Computed values

- C6H14N2 (P2_1/c): DFT-HSE06 calculated band gap 5.89 eV
- La2O5Si (P2_1/c): r2SCAN with HSE06 band edges p-type limit of EF − EV 1.15 eV
- D03-ordered AlFe3, +2% (001) biaxial strain: DFT-HSE06 (remark: doubtful: the run may have ended in a false, metastable or unconverged electronic or spin state) lowest zone-center optical phonon frequency (negative if imaginary) 173.9 cm^-1
- TaMo2 (Fd-3m): SOGGA lowest zone-center optical phonon frequency (negative if imaginary) 112.3 cm^-1